Simulation summary

r²SCAN predicts that ordered Ge0.3125Si0.6875(112) (Cm) (Ge3Si5 termination above Ge2Si6 and, on the other side, Ge2Si6 termination above Ge3Si5) has a mean surface energy of 1.49 J/m² and a mean tensile surface stress averaged over directions of 0.4 N/m. r2SCAN+rVV10 predicts that Cd4Te2SeS(110) (I-42m) (Cd2Te2 termination above Cd2SeS and, on the other side, Cd2SeS termination above Cd2Te2) has a mean surface energy of 0.41 J/m² and a mean tensile surface stress averaged over directions of 0.3 N/m. r²SCAN predicts that InRhO3 perovskite(010) (InO termination above O and, on the other side, O termination above Rh) has a mean surface energy of 1.75 J/m² and a mean tensile surface stress averaged over directions of 0.6 N/m. r²SCAN predicts that the (101) surface of WMo5Al2 (P-4m2) (ending in 2 Al over WMo and, on the other side, ending in 2 Mo over 2 Mo and WMo) has a mean surface energy of 3.06 J/m² and a mean tensile surface stress averaged over directions of 3.7 N/m.